crystal, space group, theory, result
Li5NbO5, C2/m, HSE06, volume of the unit cell (22 atoms) 211.4 Å³
rhombohedral Nb3WC4, R-3m, r2SCAN, volume of the unit cell (hexagonal axes) 269.8 Å³; number of formula units Z 3
tetragonal ScLa2Zn3, P4/mmm, LDA, volume of the unit cell (6 atoms) 131.9 Å³; volume per atom 21.98 Å³
In2B2PAs3, Cm, r2SCAN, volume of the unit cell (16 atoms) 315.2 Å³
MgHg5Te6, P3m1, PBEsol, volume of the unit cell (12 atoms) 413.5 Å³
Pb3CdSe2Te2, R3m, PBEsol, "volume of the unit cell (hexagonal axes, 24 atoms) 902.5 Å³"
orthorhombic MoAl2, Cmcm, r2SCAN, volume of the unit cell 180.2 Å³; number of formula units Z 4
L11 NiCu, R-3m, PBE, volume of the unit cell (hexagonal axes) 67.95 Å³; number of atoms in the cell 6
orthorhombic Ga3AlAs2Sb2, Pmm2, LDA, volume of the unit cell 200.2 Å³; number of formula units Z 1
orthorhombic CdHgS2, Pmc2_1, r2SCAN+rVV10, volume of the unit cell 202.6 Å³; number of atoms in the cell 8
BeNi2F9, P1, r2SCAN+U, volume of the unit cell 130.0 Å³; number of formula units Z 1; volume per atom 10.83 Å³
triclinic Al5GaP5As, P1, r2SCAN+D3(BJ)-ATM, volume of the unit cell 248.0 Å³; number of atoms in the cell 12
hexagonal YNi2Zn3, P6/mmm, HSE06, volume of the unit cell 92.56 Å³; number of formula units Z 1
monoclinic BiCu6S6, Cm, r2SCAN, volume of the unit cell (26 atoms) 480.0 Å³
Bi2O2BrCl, P4mm, r2SCAN+D4, volume of the unit cell 119.6 Å³; number of formula units Z 1
monoclinic Sr3YScAs4, P2_1/m, r2SCAN, volume of the unit cell 2084 Å³; number of formula units Z 8